Calculated properties

crystal; space group; system; method; remark; result
cubic sodium selenoantimonate; -; -; r2SCAN+rVV10; -; conduction-band effective mass 0.59 mₑ
Co₉ZnGa₂; #123; same cell size and shape as Cu₉ZnGa₂; PBEsol; -; "DOS near EF (about ±0.4 eV) 1.486 states/eV per atom; spin polarization around the Fermi energy -81.55 %; largest atomic spin magnetic moment 1.614 μB"
Cs₄KLiFe₂F₁₂; #166; -; r2SCAN+U; -; "F 2p PDOS per atom integrated over occupied states 5.8; occupied F 2p band centre relative to the VBM -1.83 eV"
CsTaB2O6; Pmn21; F on O's site, site 2a at 0 0.04 0.38, in the growth that favours it most; r2SCAN with HSE06 band edges; further charges may be stable; formation energy ΔEf with the Fermi level at the center of the bandgap -1.48 eV